Calculated properties

| Formula | Symmetry | Case | Functional | Result |
|---|---|---|---|---|
| Sc₂Ni₂Si₃ | Cmcm | point defect V_Sc⁰, Sc-rich growth conditions, 4c site at fractional coordinates (0, 0.05, 0.25) | r2SCAN | unrelaxed formation energy E_f 3.73 eV; change in total magnetization 0.0 Bohr magnetons |
| V₃Ni₂₀B₆ | Fm3̄m | point defect Vac_V⁰, under V-rich growth conditions, 4a site at x = 0, y = 0, z = 0 | r2SCAN | unrelaxed formation energy E_f 2.24 eV |
| scheelite-type LaAsO₄ | - | point defect V_As⁰, As-rich | r2SCAN | unrelaxed formation energy E_f 13.39 eV; change in total magnetization 1 Bohr magnetons |
| RbZn₄(BO₃)₃ | P2/c | point defect V_O⁰, at (0.26, 0.11, 0.44), Wyckoff 4g, in the O-rich regime | r2SCAN | unrelaxed formation energy E_f 5.83 eV; change in total magnetization 0.0 Bohr magnetons |
| CsAgNpS3 | Cmcm | neutral S vacancy, site 4c at 0 0.95 0.25, S-rich | r2SCAN+rVV10 | unrelaxed formation energy E_f 3.19 eV; change in total magnetization 2 Bohr magnetons |
| Ca₂LaZn₄Si₄ | Immm | point defect V_La⁰, La-rich | r2SCAN | unrelaxed formation energy E_f 4.06 eV |
| BiSbTe₃ | R3m | point defect V_Bi⁰, Bi-rich | r2SCAN+rVV10 | unrelaxed formation energy E_f 2.23 eV |
| ZrAuGa | P6₃/mmc | point defect V_Au⁰, Au-rich | r2SCAN | unrelaxed formation energy E_f 2.26 eV; change in total magnetization 0.7 Bohr magnetons |